Calculated properties

Crystal; Space group; Method; Result
rhombohedral LaNiPd2Ga4; No. 166; DFT (r2SCAN); "unscreened Drude plasma energy 4.91 eV; minimum unscreened plasma energy over polarizations 2.96 eV; lowest plasmon energy 13.76 eV; −Re(ε)/Im(ε) at a wavelength of 633 nm 0.07; α_s (opaque sample) 40 %; T_vis of a 10 nm film 31 %"
ScMgZn; P-62m; DFT (r2SCAN); "unscreened Drude plasma energy 3.33 eV; minimum unscreened plasma energy over polarizations 2.44 eV; lowest plasmon energy 4.21 eV; above-plasmon transparency window width 0.00 eV; −Re(ε)/Im(ε) at a wavelength of 633 nm 0.68; α_s (opaque sample) 36 %"
trigonal La2YS3; No. 164; DFT (r2SCAN); "unscreened Drude plasma energy 5.47 eV; minimum unscreened plasma energy over polarizations 5.32 eV; lowest plasmon energy 12.08 eV; −Re(ε)/Im(ε) at a wavelength of 633 nm 1.8; α_s (opaque sample) 33 %; T_vis of a 10 nm film 75 %"
tetragonal Ru3RhAl4; No. 123; DFT (r2SCAN); "unscreened Drude plasma energy 6.30 eV; minimum unscreened plasma energy over polarizations 4.89 eV; lowest plasmon energy 23.20 eV; −Re(ε)/Im(ε) at a wavelength of 633 nm 0.35; α_s (opaque sample) 37 %; T_vis of a 10 nm film 49 %"